Computed values

Crystal; Case; Method; E_m (3D) [eV]
monoclinic strontium iron tungstate; strontium vacancy migration, ion charge: 2, path: the easiest that leads in all three directions; r²SCAN+U on a learned potential's paths; 2.76
chalcopyrite CuBS2; migration of the copper interstitial, ion charge: 1, path: the easiest that leads in all three directions; r²SCAN on a learned potential's paths; 0.10
Ruddlesden-Popper bilayer calcium ruthenate; oxygen vacancy migration, path: the easiest that leads in all three directions; r²SCAN on a learned potential's paths; 2.14